compound	symmetry	theory	result
La6TcBr10	P-1	r2SCAN+rVV10	mean Bader basin volume (La) 24.3 Å³; mean Bader basin volume (Tc) 34.9 Å³; mean Bader basin volume (Br) 40.8 Å³
NbCl4F	#2	r2SCAN+rVV10	mean Bader basin volume (Nb) 10.3 Å³; mean Bader basin volume (Cl) 31.1 Å³; mean Bader basin volume (F) 13.3 Å³
HgI2Cl	P1	r2SCAN+rVV10	mean Bader basin volume (Hg) 25.3 Å³; mean Bader basin volume (I) 42.9 Å³; mean Bader basin volume (Cl) 32.4 Å³
NaMgCo2F8	#65	r2SCAN+U	mean Bader basin volume (Na) 7.3 Å³; mean Bader basin volume (Mg) 4.5 Å³; mean Bader basin volume (Co) 8.4 Å³; mean Bader basin volume (F) 13.9 Å³
Ca3RhP2	Pnma	r²SCAN	mean Bader basin volume (Ca) 14.6 Å³; mean Bader basin volume (Rh) 24.5 Å³; mean Bader basin volume (P) 32.8 Å³
C14H18Br2HgN2	#2	r2SCAN+rVV10	mean Bader basin volume (N) 13.8 Å³; mean Bader basin volume (H) 6.8 Å³; mean Bader basin volume (Hg) 25.4 Å³; mean Bader basin volume (C) 10.1 Å³; mean Bader basin volume (Br) 39.4 Å³
LaNpF6	#38	r2SCAN+U	mean Bader basin volume (La) 16.8 Å³; mean Bader basin volume (Np) 17.3 Å³; mean Bader basin volume (F) 12.4 Å³
wolframite-type FeWO4	-	r2SCAN+U	mean Bader basin volume (Fe) 9.4 Å³; mean Bader basin volume (W) 8.8 Å³; mean Bader basin volume (O) 12.4 Å³